r2SCAN predicts that AlVO4 (space group Cmcm) has an energy separation between the two highest valence bands of 0.38 eV. r²SCAN+rVV10 gives rhombohedral SrBaSeS (space group R3m, rhombohedral) an energy separation between the two highest valence bands of 0.00 eV. r²SCAN+rVV10 gives monoclinic HfK2Cl6 (space group P2_1/c, monoclinic) an energy separation between the two highest valence bands of 0.00 eV. r2SCAN gives rhombohedral Ni2KS3 (space group R-3m, rhombohedral) an energy separation between the two highest valence bands of 0.00 eV. r²SCAN+rVV10 gives monoclinic Sm2K3SbTe6 (space group C2/m, monoclinic) an energy separation between the two highest valence bands of 0.08 eV. r2SCAN gives tetragonal Sn2OF2 (space group P4_2/nmc, tetragonal) an energy separation between the two highest valence bands of 0.00 eV. r2SCAN predicts that tetragonal VBeNaO4 (space group I-4, tetragonal) has an energy separation between the two highest valence bands of 0.00 eV. r²SCAN+rVV10 gives hexagonal ordered ZrI1.5Br1.5 (space group P-62m, hexagonal) an energy separation between the two highest valence bands of 2.29 eV.